DFT results

TeO2 in P212121; r²SCAN+rVV10; unit-cell volume 174.5 Å³; number of atoms in the cell 12
tetragonal HgInAlTe4 in I-4; PET-MAD-S 1.6 (machine-learned potential); cell volume 488.0 Å³; number of atoms in the cell 14
cubic Rb (rubidium) in Im-3m; PET-MAD-S 1.6 (machine-learned potential); volume of the unit cell 187.3 Å³; number of atoms in the cell 2
orthorhombic NaTaWN4 in Pmn21; r2SCAN; unit cell volume 204.7 Å³; number of formula units Z 2
rhombohedral Sb2S3 (antimony sulfide) in R-3m; PBE+D3(BJ); unit cell volume (hexagonal axes, 15 atoms) 354.1 Å³
BeTe in F-43m; PBEsol; unit cell volume (Z = 4) 176.8 Å³; volume per atom 22.09 Å³
orthorhombic BaCdSn in Cmcm; HSE06; conventional cell volume (12 atoms) 414.4 Å³
monoclinic Nb5Hf in C2/m; r2SCAN; unit cell volume 224.0 Å³; number of atoms in the cell 12
NaBaN in P-62m; r2SCAN; unit cell volume (Z = 3) 172.2 Å³
trigonal PtNi2Cu3 in P3m1; r2SCAN (remark: doubtful); volume of the conventional unit cell (6 atoms) 72.34 Å³; volume per atom 12.06 Å³
VHf2Se6 in P-31m; BEEF-vdW; cell volume V 232.2 Å³; number of formula units Z 1
tetragonal TiNbMoAl in P4mm; LAK; unit cell volume 68.07 Å³; number of atoms in the cell 4; volume per atom 17.02 Å³
tetragonal In4BiSb3 in I4mm; HSE06; volume of the conventional unit cell 471.7 Å³; number of formula units Z 2; volume per atom 29.48 Å³
cubic K4AuCl3 in Pm-3m; HSE06; cell volume 272.0 Å³; number of formula units Z 1
tetragonal Si2GeC in P-4m2; PBE; volume of the unit cell (Z = 1) 62.30 Å³; volume per atom 15.58 Å³
C10H22Br2N4O2 in P-1; r²SCAN+rVV10; volume of the conventional unit cell 350.8 Å³; number of formula units Z 1
tetragonal Al2CO (aluminum monoxycarbide) in P-4m2; mBEEF; volume of the conventional unit cell 44.06 Å³; number of atoms in the cell 4
cubic Na2YAgBr6 in Fm-3m; r2SCAN; unit cell volume 1370 Å³; number of formula units Z 4
In6P5As in C222; r2SCAN; cell volume V 628.2 Å³; number of atoms in the cell 24
rhombohedral In3Al2N5 in R3m; HSE06; cell volume (hexagonal axes) 401.7 Å³; number of formula units Z 3
rhombohedral BiSbO3 in R-3; MACE-MPA-0 (machine-learned potential); conventional cell volume (hexagonal axes) 508.5 Å³; number of formula units Z 6
tetragonal CoPt2Cu in P4/mmm; SevenNet-0 (machine-learned potential); unit cell volume 55.32 Å³; number of atoms in the cell 4; volume per atom 13.83 Å³
monoclinic Ba(BrO3)2·H2O in C2/c; r²SCAN+rVV10; cell volume 671.5 Å³; number of atoms in the cell 48
trigonal CaLaAu2As2 in P-3m1; r²SCAN-L; unit cell volume 140.3 Å³; number of formula units Z 1
monoclinic HfCl4 (hafnium tetrachloride) in P2/c; r²SCAN+rVV10; conventional cell volume 268.2 Å³; number of atoms in the cell 10
monoclinic Zr4PtPd3Si4 in Pm; PBE; cell volume (Z = 1) 199.0 Å³
trigonal NiSnBi2 in P3m1; PBEsol; conventional cell volume 120.7 Å³; number of atoms in the cell 4; volume per atom 30.17 Å³
O3-sodium nickelate in R-3m; r2SCAN; volume of the conventional unit cell (hexagonal axes) 116.6 Å³; number of atoms in the cell 12; volume per atom 9.713 Å³
orthorhombic Cu5Au7Sn in Imm2; r2SCAN; unit-cell volume (26 atoms) 419.9 Å³; volume per atom 16.15 Å³
cubic Xe (xenon) in Im-3m; HSE06+D3; unit-cell volume (2 atoms) 145.3 Å³
cubic Hg4SeS3 in P-43m; LDA; unit-cell volume (8 atoms) 204.7 Å³
orthorhombic Hf2ZrTiSi4 in Pmm2; r2SCAN; cell volume 136.4 Å³; number of formula units Z 1; volume per atom 17.05 Å³